Calculated properties

We ran r2SCAN+rVV10 with HSE06 band edges on a film of tetragonal SrTiN2(001) on cubic SiGe(110) and found that its valence-band offset (SrTiN2 minus SiGe) is -0.23 eV and its conduction-band offset (SrTiN2 minus SiGe) is 0.68 eV.

We ran r2SCAN+rVV10 with HSE06 band edges on a film of orthorhombic calcium titanate (100) on silicon carbide (110) [F-43m] and found that its valence-band offset (CaTiO3 minus SiC) is -2.71 eV and its conduction-band offset (CaTiO3 minus SiC) is -1.01 eV.

We ran r2SCAN+rVV10 with HSE06 band edges on a film of vacancy-ordered double perovskite cesium zirconium chloride (100) on cubic scandium nitride (100) and found that its valence-band offset (Cs2ZrCl6 minus ScN) is -3.13 eV and its conduction-band offset (Cs2ZrCl6 minus ScN) is 0.872 eV.

We ran r2SCAN+rVV10 with HSE06 band edges on a film of cubic beryllium sulfide (110) on tetragonal silver aluminum sulfide (101) and found that its valence-band offset (BeS minus AgAlS2) is -0.58 eV and its conduction-band offset (BeS minus AgAlS2) is 0.31 eV.